Calculated properties

compound; symmetry; experiment; theory; total magnetic moment per atom [μ_B/atom]
CrAu3; Pm-3m; -; PBE; 1.13
K2Cu2ClF5; P4/mbm; -; r2SCAN+rVV10; 0.00
NiFe(CN2)2; P-6m2; -; r2SCAN+rVV10; 0.00
rhombohedral Ba₃Fe₂MnO₉; R3m, No. 160; -; r2SCAN; 0.33
orthorhombic Ni₄Si₇Th₄; Cmcm, No. 63; -; r2SCAN; 0.03
orthorhombic AsB₂CsO₆; Ima2, No. 46; -; r2SCAN+rVV10; 0.00
tetragonal MoN₄SiSr; I4̄, No. 82; -; PBE; 0.00
orthorhombic BrLaSe; Pnma, No. 62; -; PBE; 0.00
trigonal KO₈S₂Sc; P3̄m1, No. 164; -; PBE0; 0.00
tetragonal BaMo₂Nb₂O₁₂Sr₃; P4̄, No. 81; -; r2SCAN; 0.00
tetragonal FLi₃O₄S; P4/nmm, No. 129; -; r2SCAN; 0.00
ZnNiMnO4; Imma; ZnNiMnO4 (spinel, Fd-3m): saturation moment per atom 0.124 μB; r2SCAN; 0.14
monoclinic Co₅Li; C2/m, No. 12; -; r2SCAN; 1.54
rhombohedral Mn₅Nb₂O₁₂; R3̄, No. 148; -; PBE+U; 0.00
cubic CoTeTi; F4̄3m, No. 216; -; r2SCAN+rVV10; 0.19
tetragonal HRh₂Sc₂; P4/mmm, No. 123; -; r2SCAN; 0.00